Calculated properties

| Formula | Space group | System | Functional | Median phonon mean free path for heat conduction [nm] | Median phonon group velocity (heat-carrying modes) [km/s] | Median heat-carrier lifetime [ps] |
|---|---|---|---|---|---|---|
| MgFe2PdO6 | R3 | at 300 K | r²SCAN+U | 68 | 3.9 | 16 |
| MgMnSbO6 | P-31c | at 600 K | r²SCAN+U | 11 | 3.5 | 3.2 |
| MnRhTiS4 | Cm | at 300 K | r²SCAN | 15 | 2.8 | 5.0 |
| CaMn2O4 | Pbcm | at 600 K | r²SCAN+U | 7.7 | 3.5 | 2.0 |